DFT results

Compound & Symmetry & Theory & E$_{surf}$ [J/m2] \\
\hline
zinc blende CdSe(1 1 0) & - & r2SCAN+rVV10 & 0.5 \\
SrW$_{4}$O$_{12}$(4 1 1) & Im-3m & r2SCAN+rVV10 & 1.4 \\